DFT results

- Cu3Ta7O19 (space group P21/m): r2SCAN+U total magnetic moment 0.00 μB/formula unit
- YSbO4 (space group C2/c): r2SCAN total magnetic moment 0.00 μB per formula unit
- Ag3Cs2Cu3Ge8S24Si6 (space group No. 146): r2SCAN+rVV10 net moment per formula unit 0.00 μB
- GeS4SeZr2 (space group No. 160): HSE06 magnetic moment 0.00 μB/formula unit